DFT results

[r²SCAN] MnP-type NiSi [Pnma], interstitial Cl: relaxation volume of one Cl interstitial = 29.6 Å^3, total magnetic moment of the cell with one extra Cl atom relative to the pristine cell = 0.00 μ_B